[DFT-r2SCAN] Nowotny–Juza LiPZn: unit cell volume (Z = 4) = 185.8 Å³, volume per atom = 15.48 Å³
[DFT-HSE06] Cu6PbS8W in F-43m, no. 216: conventional cell volume (Z = 4) = 1319 Å³
[DFT-PBE] Co3CuN in Pm-3m, no. 221: cell volume = 52.20 Å³, number of formula units Z = 1
[r2SCAN+U] Ba3YFe2O9 in P-3m1: volume of the unit cell (Z = 1) = 202.2 Å³
[r2SCAN+D3(BJ)] bismuthinite (Bi2S3) in Pnma: unit cell volume = 500.5 Å³, number of formula units Z = 4
[DFT-r2SCAN] Al2B2O7Sr in P-6, no. 174: volume of the unit cell = 167.4 Å³, number of formula units Z = 1, volume per atom = 13.95 Å³
[DFT-PBEsol] AlIrY in Imma, no. 74: unit cell volume (Z = 4) = 214.8 Å³
[DFT-HSE06] AsCuS in P-3m1, no. 164: cell volume = 117.2 Å³, number of atoms in the cell = 6
[DFT-r2SCAN] OSc2Sn2Y2 in I4/mmm, no. 139: unit cell volume (14 atoms) = 310.0 Å³
[SevenNet-l3i5 (machine-learned potential)] Na2OsO4 in P-62m: cell volume (21 atoms) = 258.9 Å³
[r2SCAN+rVV10] BaSr2Ge4Se in I4/mcm: unit cell volume (Z = 4) = 905.9 Å³
[DFT-r2SCAN] Li2PtSi2 in R-3m, no. 166: volume of the unit cell (hexagonal axes) = 192.2 Å³, number of atoms in the cell = 15, volume per atom = 12.81 Å³
[r2SCAN+U] AlCa2CoO5 in P21/c, no. 14: volume of the unit cell = 423.0 Å³, number of atoms in the cell = 36
[PET-OMAD-S (machine-learned potential)] ordered Ta2W0.5Mo0.5Cu in Amm2, no. 38: cell volume = 250.1 Å³, number of atoms in the cell = 16
[DFT-r2SCAN] HfO8Zr3 in Pmm2, no. 25: volume of the conventional unit cell = 134.6 Å³, number of formula units Z = 1
[DFT-r2SCAN] AlMn3Nb3Si2 in P-62m, no. 189: volume of the unit cell = 135.4 Å³, number of formula units Z = 1, volume per atom = 15.04 Å³
[DFT-PBE] LiSn3Ti4 in P-6c2, no. 188: cell volume (16 atoms) = 302.1 Å³
[vdW-DF-C09] spinel CdIn2O4: cell volume V (56 atoms) = 791.6 Å³, volume per atom = 14.13 Å³
[DFT-PBEsol] MoN4Nb3 in Pmm2, no. 25: volume of the unit cell = 83.58 Å³, number of formula units Z = 1
[DFT-PBE] CuIO3 in P63, no. 173: cell volume = 152.6 Å³, number of formula units Z = 2
[DFT-PBEsol] AuPd5Sn2 in P4/mmm, no. 123: cell volume V (8 atoms) = 128.2 Å³
[DFT-r2SCAN] C5Hf2Ta4 in P3112, no. 151: volume of the conventional unit cell = 410.8 Å³, number of formula units Z = 3, volume per atom = 12.45 Å³
[PET-MAD-S 1.6 (machine-learned potential)] HgLa2Rh3 in R-3m, no. 166: unit cell volume (hexagonal axes) = 362.3 Å³, number of formula units Z = 3
[EAM (force field)] AlZr5 in Cmmm, no. 65: unit cell volume = 272.3 Å³, number of atoms in the cell = 12